First-principles data

Compound; Space group; Functional; RMS Fermi speed [×10⁶ m/s]; ω_log [meV]; α²F(ω)/ω-weighted RMS phonon energy [meV]; Eliashberg function moment 2∫ω α²F(ω) dω [meV²]; Median phonon energy weighted by α²F(ω)/ω [meV]; Highest phonon energy ħω_max [meV]
TaW; Fd-3m; DFT (r2SCAN); 0.74; 15; 17; 120; 18; 25
YRu2P2; I4/mmm; DFT (r2SCAN); 0.54; 23; 28; 320; 19; 59
Zr3Al; Pm-3m; DFT (r2SCAN); 0.41; 17; 18; 150; 17; 32